First-principles data

Formula, Space group, System, Theory, Remark, Result
AuAsO4, "C2/c, #15", "V_O, 8f (0.18, 0.09, 0.78)", DD-RSH-CAM, further charges may be stable, (0/−1) charge transition level above the VBM 4.35 eV; (0/−1) charge transition level below the CBM 1.30 eV
Na3SiSe4, P21/c, "N on Se's site, site 4e at 0.48 0.15 0.22", r2SCAN+rVV10 with HSE06 band edges, -, (+1/0) charge transition level above the VBM 0.20 eV; (+1/0) charge transition level below the CBM 2.54 eV; (0/−1) charge transition level above the VBM 1.33 eV; (0/−1) charge transition level below the CBM 1.40 eV
Ba3HfF10, Cmcm, "S on F's site, site 8g at 0.16 0.6 0.25", HSE, further charges may be stable, (0/−1) charge transition level above the VBM 4.39 eV; (0/−1) charge transition level below the CBM 4.56 eV
La3CuSnSe7, "P6_3, #173", V_Cu, HSE, further charges may be stable, (+1/−1) charge transition level above the VBM 0.22 eV; (+1/−1) charge transition level below the CBM 1.96 eV